Computed values

Calculations on cubic K2RuOsO6 in Fm-3m with r²SCAN yield a unit-cell volume (Z = 4) of 468.8 Å³ and a volume per atom of 11.72 Å³.

Calculations on trigonal barium digermanide in P-3m1 with GGA-PBEsol yield a unit-cell volume of 80.69 Å³ and a number of formula units Z of 1.

With GGA-PBEsol, we obtain for orthorhombic Rh4Ge4As2S7 in Cmc21 a unit-cell volume of 1157 Å³, a number of atoms in the cell of 68 and a volume per atom of 17.01 Å³.

With r²SCAN, we obtain for hexagonal La2SSe2 in P-6m2 a unit-cell volume of 174.6 Å³ and a number of atoms in the cell of 5.

Calculations on K2Na2Ag2SbBi in Pm with HSE06 yield a unit-cell volume of 254.2 Å³ and a number of atoms in the cell of 8.

Calculations on tetragonal CoIrAl2 in I4/mmm with revTPSS yield a unit-cell volume of 199.2 Å³ and a number of formula units Z of 4.

Calculations on orthorhombic BaCu2BiSb in Pmmn with PET-OMat-S (machine-learned potential) yield a unit-cell volume of 250.9 Å³, a number of atoms in the cell of 10 and a volume per atom of 25.09 Å³.

With r²SCAN, we obtain for tetragonal Ti2NH in I41/amd a unit-cell volume of 150.4 Å³, a number of formula units Z of 4 and a volume per atom of 9.400 Å³.

With r²SCAN, we obtain for LiFeO2 in Fd-3m a unit-cell volume (64 atoms) of 579.2 Å³ and a volume per atom of 9.050 Å³.

Calculations on tetragonal V3PdHg8 in P4/mmm with GGA-PBE yield a unit-cell volume of 241.6 Å³ and a number of formula units Z of 1.

With rev-vdW-DF2, we obtain for trigonal TaMo3S7Te in P3m1 a unit-cell volume of 227.6 Å³ and a number of formula units Z of 1.

With r²SCAN, we obtain for orthorhombic Sc2HfS4 in Cmmm a unit-cell volume (Z = 2) of 276.2 Å³.

Calculations on rhombohedral CaHfN2 in R-3m with r²SCAN yield a unit-cell volume (hexagonal axes, 12 atoms) of 156.0 Å³.

Calculations on orthorhombic K2LiSb in Cmcm with GGA-PBEsol yield a unit-cell volume of 551.7 Å³, a number of formula units Z of 4 and a volume per atom of 34.48 Å³.

Calculations on trigonal Y4O5Se in P-3m1 with r²SCAN yield a unit-cell volume (10 atoms) of 153.3 Å³.

With GGA-PBEsol, we obtain for orthorhombic GaAl2Sb3 in Imm2 a unit-cell volume of 349.1 Å³, a number of formula units Z of 2 and a volume per atom of 29.09 Å³.

With r2SCAN+rVV10, we obtain for monoclinic Ag2CdSiTeSe3 in Cm a unit-cell volume (16 atoms) of 424.5 Å³ and a volume per atom of 26.53 Å³.

With r²SCAN, we obtain for K2CaCd2Te4 in C2/m a unit-cell volume of 633.1 Å³, a number of atoms in the cell of 18 and a volume per atom of 35.17 Å³.

Calculations on tetragonal LiBSe2 in I-42d with LDA yield a unit-cell volume (16 atoms) of 270.9 Å³ and a volume per atom of 16.93 Å³.

With r²SCAN, we obtain for tetragonal YBiO2Te in I4mm a unit-cell volume (Z = 2) of 197.1 Å³.

Calculations on monoclinic C5H8Te3 in C2/c with rVV10 yield a unit-cell volume (Z = 4) of 958.2 Å³.

Calculations on orthorhombic YSc2N3 in Pmmm with GGA-PBE yield a unit-cell volume of 151.9 Å³, a number of atoms in the cell of 12 and a volume per atom of 12.66 Å³.

Calculations on NiFeSb in F-43m with PET-OMat-S (machine-learned potential) (remark: not the ground state) yield a unit-cell volume (Z = 4) of 202.1 Å³.

Calculations on trigonal barium antimonate in P-31m with PET-OMat-S (machine-learned potential) yield a unit-cell volume of 147.7 Å³ and a number of formula units Z of 1.